Computed values

cubic ZnAu4Mg3 in Im-3m; DFT-r2SCAN; total magnetic moment 0.00 μB per formula unit
α-PbO2-type GeO2 in Pbcn; DFT-HSE06; total spin moment per formula unit 0.00 μB